Simulation summary

Crystal, Symmetry, System, Method, Remark, Result
tetragonal ordered MgSn0.5Si0.5N2, "I-4, #82", -, DFT-r2SCAN, -, average electron effective mass 0.27 m0
cubic Sr2MgSbO6, "Fm-3m, #225", -, DFT-r2SCAN, -, Sr 4d projected DOS at the Fermi level (states/eV per Sr atom) 0.039; Sb 5s projected DOS at the Fermi level (states/eV per Sb atom) 0.00; Sb 5p projected DOS at the Fermi level (states/eV per Sb atom) 0.008; O 2p projected DOS at the Fermi level (states/eV per O atom) 0.64
tetragonal LaPtZnGe2, "P4/nmm, #129", -, DFT-r2SCAN, -, reflectivity at 450 nm 51 %; reflectivity at 550 nm 51 %; reflectivity at 633 nm 50 %; reflectivity at 650 nm 50 %
orthorhombic CuInPoSe, "I212121, #24", -, DFT-HSE06, -, theoretical band gap Eg 0.14 eV
Rb2PdF5, P4/mmm, +2.4% biaxial strain in the (100) plane, DFT-r2SCAN, without LO-TO splitting, highest Γ-point phonon frequency 540 cm⁻¹
LiSr3As2H, Pnma, at 600 K, DFT-r2SCAN, -, phonon frequency below which 50% of the heat is carried for a grain size of 100 nm 56 cm⁻¹; phonon frequency below which 90% of the heat is carried for a grain size of 100 nm 114 cm⁻¹
trigonal V10Si6N, "P-31m, #162", -, DFT-r2SCAN, "metallic, and in good metals electrons carry most of the heat", bulk modulus divided by modulus of rigidity 1.51; speed of longitudinal sound waves 8.55 km s⁻¹; transverse sound velocity 5.07 km s⁻¹; average speed of sound 5.62 km s⁻¹; TD 725 K; κ_min 2.0 W/m-K
orthorhombic Pd3PtIn2, "Cmmm, #65", -, DFT-r2SCAN, -, second-order elastic constant C11 206 GPa; second-order elastic constant C12 146 GPa; second-order elastic constant C13 132 GPa; second-order elastic constant C22 195 GPa; second-order elastic constant C23 125 GPa; second-order elastic constant C33 200 GPa
rhombohedral Ti2NiAl2, "R3m, #160", -, DFT-r2SCAN, -, theoretical band gap Eg 0.00 eV
Ca3Rh6Si5, Pmmn, -, DFT-r2SCAN, -, occupation n_4d per Rh atom 8.5; centroid of the occupied Rh 4d PDOS (EF = 0) -3.04 eV; occupation n_3p per Si atom 2.9; centroid of the occupied Si 3p PDOS (EF = 0) -3.55 eV
InGeS3, C2/m, -, r2SCAN+D3(BJ), -, minimum first-shell distance around Ge 2.220 Å; first-shell Ge bond distance (max.) 2.266 Å
tetragonal Cd4OF6, "P42/nmc, #137", holes, r2SCAN + SOC, "The holes are so heavy that they may hop rather than move in bands, which the calculation assumes", thermopower S with 1e+18 carriers/cm³ at 300 K 787 μV K⁻¹; thermopower S with 1e+19 carriers/cm³ at 300 K 589 μV K⁻¹; thermopower S with 1e+20 carriers/cm³ at 300 K 390 μV K⁻¹; thermopower S with 1e+21 carriers/cm³ at 300 K 194 μV K⁻¹
Sb3NS3, P63/m, -, r2SCAN+rVV10, -, average volume per atom 24.9 Å³/atom
Sr2MgAg4Ga3, P-4m2, "neutral Ga interstitial, 30-atom cell", DFT-HSE06, -, D(E) averaged from about 0.4 eV below to about 0.4 eV above EF 0.395 states/eV per atom
orthorhombic GdY2PtAu2In3, "Amm2, #38", -, DFT-r2SCAN, -, EFG tensor eigenvalue Vzz for Gd -3.72 ×10²¹ V/m²; asymmetry parameter η of the Gd EFG tensor 0.75; Gd quadrupolar coupling constant CQ (absolute value) 114 MHz; highest-frequency Gd NQR line 62.1 MHz; EFG tensor eigenvalue Vzz for Y -2.01 ×10²¹ V/m²; asymmetry parameter η of the Y EFG tensor 0.42
monoclinic LaBi3Mn8O20, "Pm, #6", -, r2SCAN+U, -, bulk modulus B 149 GPa